First-principles data

crystal & space group & system & functional & result \\
\hline
RbLiZnTe$_{2}$ & I-4m2 & - & r²SCAN+rVV10 shifted to the HSE06 gap & refractive index at long wavelengths 2.39; electronic permittivity 5.71; refractive index at 589 nm 2.59; birefringence at long wavelengths 0.028; birefringence at 589 nm 0.041; onset of direct absorption at 1 per μm 2.56 eV \\
HfTa$_{2}$P (130) & Cmcm & terminated by P over Hf & r²SCAN & work function 4.19 eV \\